## C6H3OP (space group No. 62)
r²SCAN+rVV10 results
EFG Vzz (P): -2.75 ×10²¹ V/m²
quadrupole asymmetry parameter for phosphorus: 0.11
EFG Vzz (O): 8.44 ×10²¹ V/m²
quadrupole asymmetry parameter for oxygen: 0.03
magnitude of the O quadrupole coupling constant: 5.22 MHz
maximum oxygen nuclear quadrupole resonance (NQR) frequency: 1.57 MHz